First-principles data

At the r²SCAN level, BaGeAs₂O₈ [C2/m, no. 12] (-2% (001) biaxial strain) shows a lattice strain perpendicular to the (001) planes of 1.120 %.

At the r²SCAN level, Au₂HfGa intermetallic [I4/mmm, no. 139] shows an ε2 at 3 eV excluding the intraband (Drude) term of 12 and an ε2 at 5 eV excluding the intraband (Drude) term of 8.0.

According to HSE06 with spin–orbit coupling, indium aluminum arsenide (In₂AlAs₃) [I-4m2, no. 119] has a S (undoped, 600 K) of -640 μV K⁻¹ and a S (undoped, 900 K) of -420 μV K⁻¹.

At the r2SCAN+rVV10 with HSE06 band edges level, F on Se's site in MgZnSe2 [P3m1] (site 1b at 1/3 2/3 0.13, in the growth that favours it most) shows a defect formation energy of the +1 charge state for EF at the valence band edge of -0.51 eV, a defect formation energy of the 0 charge state for EF at the valence band edge of 2.08 eV and a defect formation energy of the -1 charge state for EF at the valence band edge of 4.42 eV.

According to r2SCAN+rVV10, C₂₂H₃₂N₁₂O₁₀Zn [P-1, no. 2] has an energy above the convex hull of 180 meV atom⁻¹, a cohesive energy of 4.68 eV atom⁻¹ and a mass per unit volume of 1.74 g/cc.

At the r2SCAN+rVV10 level, potassium arsenide (K₂As) [R-3m, no. 166] shows a principal component of the electric field gradient at the arsenic site of 29.2 ×10²¹ V/m², an EFG asymmetry parameter η at the As site of 0.00, a magnitude of CQ(As) of 219 MHz and a highest nuclear quadrupole resonance frequency of arsenic of 110 MHz.

At the r2SCAN+rVV10 level, SrPb2As2 [R-3m] shows a calculated fundamental gap including spin–orbit effects of 0.15 eV.

According to PBEsol+DMFT, Cd₂MnI₅Cl [Cm, no. 8] (-1.5% strain applied along the [100] axis) has a largest long-lived d-shell local moment in the paramagnetic state of 4.868 μB and a max. instantaneous d moment of 4.881 μB.

At the r²SCAN level, lithium copper hafnium selenide (Li₃CuHf₂Se₆) [C2/m, no. 12] shows an electron effective mass along b of 0.37 m0, an effective mass of electrons at an angle of 4° to [101] of 0.63 m0 and an effective mass of electrons at an angle of 3° to [10−1] of 3.3 m0.

At the r2SCAN+rVV10 level, barium gallium arsenide (BaGa₂As₂) [P2/m, no. 10] shows a NN Ga–Ga separation of 2.40 Å, a shortest Ga–As distance of 2.50 Å and a shortest Ba–As distance of 3.19 Å.

At the r²SCAN level, calcium lanthanum rhodium oxide (CaLa₂RhO₆) [P2₁/c, no. 14] shows an oxygen 2p occupation number per atom of 4.9 and a centroid of the occupied O 2p PDOS (E_VBM = 0) of -3.05 eV.

According to r2SCAN with HSE06 band edges, magnesium replacing lithium in LiHo₃Ge₂O₈F₂ [C2/c, no. 15] (Δμ at the growth limit of lowest defect ΔHf) has a defect formation energy of the +1 charge state for EF at the valence band edge of -3.37 eV and a defect formation energy of the -1 charge state for EF at the valence band edge of 6.46 eV.

At the r²SCAN level, Y2RuAu [Fm-3m] shows a CIE 1976 lightness of 75, an a* (CIELAB colour) of 0.00, a CIELAB b* (+ yellow, − blue) of 5 and a CIELAB chroma of 5.

At the r²SCAN level, the (100) surface of Mn2FeB2 [P4/mbm] (ending in half a plane of Fe over B) shows a shift of the outer Fe atoms toward the vacuum, relative to the slab midplane of -0.04 Å.

At the r²SCAN level, Mg₂Pt₄Al₃ intermetallic [Cmce, no. 64] shows a cell volume per atom of 16.3 A^3/atom.

At the r²SCAN level, Mo3NiB3 [Cmcm] shows a bulk modulus B of 319 GPa.